DFT results

| Crystal | Symmetry | Method | Result |
|---|---|---|---|
| ZrSi2O6 | C222 | PET-MAD-S 1.6 (machine-learned potential) | unit cell volume (Z = 2) 306.2 Å³ |
| rubidium thulium double tungstate | C2/c | HSE | unit cell volume (48 atoms) 632.6 Å³ |